Computed values

Formula  Space group  Method  Remark  Magnetic moment [μB per formula unit]
MnFe2Pt8  C2/m  HSE  another spin order may be lower  14.45
tetragonal Ruddlesden–Popper Ca3Mn2O7  -  r²SCAN  not the ground state  6.0
AcBrC  C2/m  r2SCAN+rVV10  -  0.00
CdGe3O7  P-1  r²SCAN  -  0.00
NaAgSe  P4/nmm  r²SCAN  -  0.00
Li2N2Si  P-3m1  HSE  -  0.00
Y9C  Cmcm  r²SCAN  -  2.31
AgCo4Ni3  P3m1  GGA-PBEsol  another spin order may be lower  8.23
FeNi2  Cmcm  LAK  -  4.50
CrRb4Se4Zn  Cmme  GGA-PBE  -  0.00
V2Ni3  Cmcm  WC  other calculations of this phase find no net moment  1.15
Ga7PdPr2  P-4m2  GGA-PBEsol  4f moments left out  0.00
AlF6O6P3  R-3c  r2SCAN+rVV10  -  0.00
KSbSn3Te5  R-3m  r2SCAN+rVV10  -  0.00
Co2Pd  Immm  vdW-DF  another spin order may be lower  3.75
Be3EuO4  P-62c  r²SCAN  the magnetic order is undecided  7.00